crystal; space group; case; theory; remark; result
ScTaIr2; Pm; -; r2SCAN meta-GGA; -; "DOS at EF with SOC 0.49 per eV per atom; atomisation energy per atom including spin-orbit effects 6.87 eV atom⁻¹"
Ruddlesden–Popper Sr4Ti3O10; -; -; MPB, on r²SCAN with the gap of HSE06; -; short-wavelength limit of anomalous group-velocity dispersion in a waveguide 693 nm
trigonal selenium; -; -3% biaxial strain parallel to (10-10), zero out-of-plane strain; PET-OMat-S+D3(BJ) (machine-learned potential); -; "strain-induced change in total energy 10.66 meV atom⁻¹; half-trace of the in-plane stress tensor (compression negative) -2.429 GPa"
Ag2InGaTe4; I-42m; electrons in the conduction band; HSE06 + spin-orbit coupling; -; "thermoelectric power at 600 K and a carrier density of 1e+18 cm⁻³ -295 μV/K; thermoelectric power at 600 K and a carrier density of 1e+19 cm⁻³ -164 μV/K; thermoelectric power at 600 K and a carrier density of 1e+20 cm⁻³ -97 μV/K"
half-Heusler ScNiBi; F-43m; -; r2SCAN meta-GGA; may be too low, without LO-TO splitting; upper limit of the phonon spectrum 243 cm^-1
SbB3O6; C2; at a temperature of 600 K; r2SCAN meta-GGA; -; cutoff frequency for 90% of the phonon heat transport 635 cm^-1
ZrPdSi; Pnma; -; HSE06 + spin-orbit coupling; -; "ni at 300 K 1.2e+20 cm⁻³; ni at 600 K 1.7e+20 cm⁻³; ni at 900 K 2.6e+20 cm⁻³"
α-BaZn2As2; Pnma; aluminum on the zinc site, 4c site (0.05, 0.25, 0.62), most favorable growth conditions for this defect; r²SCAN with HSE06 band edges; further charges may be stable; "defect formation energy of the +1 charge state for EF at the valence band edge -0.13 eV; defect formation energy of the 0 charge state for EF at the valence band edge 0.64 eV"